{"formula": "Cr2TiSe4", "sg": "C2/m", "xc": "DFT-r2SCAN", "total magnetic moment [μB/formula unit]": 8.00}